Task: estimate the GGA-PBEsol result for In2PbRb2Sn [P4mm] (+3.6% shear strain between [001] and [110]).
Answer: total energy per atom referenced to zero strain 1.015 meV atom⁻¹ and shear component of the stress tensor 0.260 GPa

Q: What does r²SCAN give for BMg2N3Zn [P63/mmc]?
A: The volume is 12.1 Å³ per atom.

Task: estimate the r²SCAN result for MnSe5Zn4 [Cm] (at 300 K).
Answer: 50% thermal conductivity accumulation frequency at 100 nm grain size 60 1/cm and 90% thermal conductivity accumulation frequency at 100 nm grain size 125 1/cm

Q: What does r²SCAN give for IrLa3PdRhSn3 [P-6]?
A: The N_5p(EF) of Sn in states/(eV·Sn atom) is 0.50.

Q: What does r²SCAN give for AuNb2Ru [I4/mmm]?
A: The ρλ product along the least favorable axis is 9.31 ×10⁻¹⁶ Ω m².

Q: What does GGA-PBEsol give for ilmenite-type sodium metaniobate?
A: The formation energy per atom is -2.56 eV atom⁻¹.
As measured, NaNbO3 (Pbcm) has a formation enthalpy of -1315.9 kJ/mol, or -2.7277 eV/atom (298 K).

Q: What does r²SCAN give for TaMo3BeB3 [Amm2]?
A: The occupation n_5d per Ta atom is 3.9, the occupied Ta 5d band centre relative to EF is -3.78 eV, the occupation n_4d per Mo atom is 5.1, the occupied Mo 4d band centre relative to EF is -3.34 eV, the occupation n_2p per B atom is 2.5 and the occupied B 2p band centre relative to EF is -4.82 eV.

Q: What does r2SCAN+rVV10 give for Al3ITe3 [Pnma] (at 300 K)?
A: The median velocity of phonons carrying heat along the worst-conducting direction is 0.91 km s⁻¹ and the median lifetime of the phonons responsible for heat conduction along the hardest heat-flow direction is 27 ps.